First-principles data

compound	symmetry	method	CIELAB lightness L*	color coordinate a*	color parameter b*	CIE 1976 a,b chroma
Sc3Ni2Ga9	No. 71	r²SCAN	80	0.00	2	2